Calculated properties

IrTe2 (iridium ditelluride) (space group #164) | optB86b-vdW | formation enthalpy -0.23 eV atom⁻¹